Calculations on SrMoF6 (P312) (+1.6% biaxial strain in the (11-20) plane) with mBJ yield a largest atomic spin magnetic moment of 1.731 μ_B.

Calculations on SrMnIn3 (Pm-3m) (+2% uniaxial strain along [001], other dimensions held) with PBEsol yield a largest atomic spin magnetic moment of 2.399 μ_B, a total energy per atom referenced to zero strain of 4.170 meV per atom and an applied uniaxial stress (σ > 0 for tension) of 2.629 GPa.

With LDA, we obtain for the (11-20) facet of RbCoBiCl6 (rubidium cobalt bismuth chloride) (P312) (6.7 Å film) a largest atomic spin magnetic moment of 2.393 μ_B.

Calculations on the (010) facet of MoInO4 (molybdenum indium oxide) (Cmmm) (10.2 Å film) with vdW-DF-C09 yield a largest atomic spin magnetic moment of 0.878 μ_B.

Calculations on Li2MnCl4 (I-42m) (spins parallel) with HSE06 yield a largest atomic spin magnetic moment of 4.508 μ_B.

With HSE06, we obtain for CeAuOS (Cmme) (+5.4% shear strain between [010] and [001]) a largest atomic spin magnetic moment of 0.948 μ_B.

With r2SCAN, we obtain for PuF3 (plutonium trifluoride) (P63/mmc) (+2.4% uniaxial strain along [11-20], other dimensions held) a largest atomic spin magnetic moment of 4.993 μ_B.

Calculations on Mn5HgS4Se2 (P3m1) with HSE06 yield a largest atomic spin magnetic moment of 4.561 μ_B.